When Hf on In's site next to a vacancy of Ga in InGaZnO4 (space group P2/m) (an ordered alloy) is calculated with r2SCAN (remark: Hf_In–v_Ga can rearrange into a lower defect; v_Ga(-2) can rearrange into a lower defect; v_Ga can rearrange into a lower defect), the complex binding energy for Hf_In^• + Vac_Ga′′ → (Hf_In–Vac_Ga)′ (positive means attraction) is 0.83 eV.
We ran PET-OMat-S (machine-learned potential) on corundum-type V2O3 (space group R-3c) (-3.6% biaxial strain in the (10-10) plane, other dimensions held) and found that its lowest ω_opt(Γ) (< 0 if imaginary) is 224.2 cm-1.
When ScCrB4 (space group Cmmm) is calculated with PET-OMat-S (machine-learned potential) (remark: without LO-TO splitting), the highest-frequency Γ mode without LO–TO splitting is 994 cm-1.
When Rh3MnLa2Ge4 (space group P-4m2, #115) is calculated with r2SCAN, the volume is 18.9 Å3/atom.
We ran r2SCAN+D3(BJ) on C5H4N2O3S2 (space group P-1, #2) (at 0.5 gigapascals) and found that its calculated band gap is 2.29 eV.
We ran BLYP on AuRb2I (space group R-3m, #166) and found that its lowest ω_opt(Γ) (< 0 if imaginary) is 34.23 cm-1, its ε∞ (isotropic average) is 2.885, its isotropically averaged refractive index n(λ → ∞) is 1.699 and its double refraction (ne − no) is -0.002.
When the (11-20) surface of AgBS2 (space group R3c) (ending in Ag over AgS, from the bulk band edges) is calculated with HSE06, the surface IP is 5.68 eV.
When FeY2Ge4 (space group P21, #4) is calculated with r2SCAN, the crystal density is 6.41 g/cm³, the energy above the lowest-energy combination of other phases is 8 meV atom⁻¹, the cohesive energy Ec is 4.66 eV atom⁻¹ and the density of states at the Fermi level is 0.37 per eV per atom.